{"compound": "CuNiZrTe3", "space_group": "C2/m", "method": "DFT (r2SCAN)", "energy above the ground-state hull [meV/atom]": 40, "cohesive energy Ec [eV per atom]": 4.08, "DOS(EF) [per eV per atom]": 0.41, "Sommerfeld parameter γ from the bare DOS at EF [mJ/(mol K²)]": 5.82, "D_calc [g/cm^3]": 6.65, "SOC-corrected formation energy [eV per atom]": -0.562}
{"compound": "Pd4Si6Y5", "space_group": "Immm, orthorhombic", "method": "DFT (r2SCAN)", "energy above the ground-state hull [meV/atom]": 0.0, "cohesive energy Ec [eV per atom]": 5.35, "DOS(EF) [per eV per atom]": 0.25, "Sommerfeld parameter γ from the bare DOS at EF [mJ/(mol K²)]": 8.8, "D_calc [g/cm^3]": 6.11}
{"compound": "Fe5Ga3Si2", "space_group": "Cmcm, orthorhombic", "method": "DFT (r2SCAN)", "energy above the ground-state hull [meV/atom]": 54, "cohesive energy Ec [eV per atom]": 4.25, "DOS(EF) [per eV per atom]": 0.43, "Sommerfeld parameter γ from the bare DOS at EF [mJ/(mol K²)]": 10.0, "D_calc [g/cm^3]": 6.87}
{"compound": "Al2NiPd3Zr2", "space_group": "P3m1, trigonal", "method": "DFT (r2SCAN)", "energy above the ground-state hull [meV/atom]": 17, "cohesive energy Ec [eV per atom]": 5.23, "DOS(EF) [per eV per atom]": 0.67, "Sommerfeld parameter γ from the bare DOS at EF [mJ/(mol K²)]": 12.56, "D_calc [g/cm^3]": 7.75}
{"compound": "CuZn2Al", "space_group": "Pmmn", "method": "DFT (r2SCAN)", "energy above the ground-state hull [meV/atom]": 63, "cohesive energy Ec [eV per atom]": 2.67, "DOS(EF) [per eV per atom]": 0.19, "Sommerfeld parameter γ from the bare DOS at EF [mJ/(mol K²)]": 1.80, "D_calc [g/cm^3]": 6.76}
{"compound": "Sc6Zn2CN", "space_group": "Fm-3m", "method": "DFT (r2SCAN)", "energy above the ground-state hull [meV/atom]": 13, "cohesive energy Ec [eV per atom]": 4.76, "DOS(EF) [per eV per atom]": 0.77, "Sommerfeld parameter γ from the bare DOS at EF [mJ/(mol K²)]": 18.1, "D_calc [g/cm^3]": 4.04}
{"compound": "AuNiTi4", "space_group": "P4/mmm, tetragonal", "method": "DFT (r2SCAN)", "energy above the ground-state hull [meV/atom]": 64, "cohesive energy Ec [eV per atom]": 4.80, "DOS(EF) [per eV per atom]": 0.63, "Sommerfeld parameter γ from the bare DOS at EF [mJ/(mol K²)]": 8.88, "D_calc [g/cm^3]": 7.87, "SOC-corrected formation energy [eV per atom]": -0.339}
{"compound": "Te2V", "space_group": "C2/m, monoclinic", "method": "r2SCAN+rVV10", "energy above the ground-state hull [meV/atom]": 99, "cohesive energy Ec [eV per atom]": 3.76, "DOS(EF) [per eV per atom]": 0.47, "Sommerfeld parameter γ from the bare DOS at EF [mJ/(mol K²)]": 3.36, "D_calc [g/cm^3]": 6.55, "SOC-corrected formation energy [eV per atom]": -0.446}
{"compound": "CoNi2Y3", "space_group": "Pnma, orthorhombic", "method": "DFT (r2SCAN)", "energy above the ground-state hull [meV/atom]": 65, "cohesive energy Ec [eV per atom]": 4.62, "DOS(EF) [per eV per atom]": 0.60, "Sommerfeld parameter γ from the bare DOS at EF [mJ/(mol K²)]": 8.46, "D_calc [g/cm^3]": 5.94}
{"compound": "Nb2V4Au3C3", "space_group": "C2/c", "method": "DFT (r2SCAN)", "energy above the ground-state hull [meV/atom]": 16, "cohesive energy Ec [eV per atom]": 5.84, "DOS(EF) [per eV per atom]": 0.71, "Sommerfeld parameter γ from the bare DOS at EF [mJ/(mol K²)]": 20.2, "D_calc [g/cm^3]": 10.63, "SOC-corrected formation energy [eV per atom]": -0.464}
{"compound": "HfNb2Sb", "space_group": "Cmcm, orthorhombic", "method": "DFT (r2SCAN)", "energy above the ground-state hull [meV/atom]": 49, "cohesive energy Ec [eV per atom]": 5.78, "DOS(EF) [per eV per atom]": 0.53, "Sommerfeld parameter γ from the bare DOS at EF [mJ/(mol K²)]": 5.00, "D_calc [g/cm^3]": 10.06, "SOC-corrected formation energy [eV per atom]": -0.341}
{"compound": "Ba2In2PSn2", "space_group": "C2/m, monoclinic", "method": "DFT (r2SCAN)", "energy above the ground-state hull [meV/atom]": 98, "cohesive energy Ec [eV per atom]": 3.32, "DOS(EF) [per eV per atom]": 0.22, "Sommerfeld parameter γ from the bare DOS at EF [mJ/(mol K²)]": 3.57, "D_calc [g/cm^3]": 5.71, "SOC-corrected formation energy [eV per atom]": -0.636}